First-principles data

Calculations on N13Sc9Ti3 (No. 146) with DFT (r2SCAN) yield a unit cell volume (hexagonal axes, Z = 3) of 847.5 Å³ and a volume per atom of 11.30 Å³.
Calculations on Ge2C (Imm2) with DFT (r2SCAN) yield a unit cell volume of 180.2 Å³ and a number of formula units Z of 4.
Calculations on luzonite-type Ga3InP4 (No. 215) with DFT-PBE yield a volume of the conventional unit cell of 177.6 Å³ and a number of formula units Z of 1.
With PET-OMat-S (machine-learned potential), we obtain for cubic perovskite PbMoO3 (Pm-3m) a unit cell volume of 68.35 Å³ and a number of formula units Z of 1.
With DFT-PBEsol, we obtain for SnGe2C2 (Imm2) a unit cell volume (20 atoms) of 318.1 Å³.
With MACE-MPA-0 (machine-learned potential), we obtain for HfTaVSi6 (P2) a cell volume V (Z = 1) of 130.4 Å³.
With BEEF-vdW, we obtain for A15 Mo3Si (Pm-3n) a unit-cell volume of 118.4 Å³ and a number of formula units Z of 2.
With rVV10, we obtain for 1T-IrTe2 a unit-cell volume of 77.73 Å³, a number of formula units Z of 1 and a volume per atom of 25.91 Å³.
With r2SCAN+rVV10, we obtain for Tl6SCl4 (P4/mnc) a volume of the conventional unit cell of 633.2 Å³ and a number of atoms in the cell of 22.
Calculations on Ba3Ca3Sr8 (No. 12) with DFT (r2SCAN) yield a cell volume (28 atoms) of 1581 Å³ and a volume per atom of 56.48 Å³.
Calculations on NiS2 (P-3m1) with r2SCAN+rVV10 yield a unit cell volume (3 atoms) of 47.22 Å³.
With DFT (r2SCAN), we obtain for Ag2In4Se7 (No. 5) a conventional cell volume of 744.4 Å³ and a number of atoms in the cell of 26.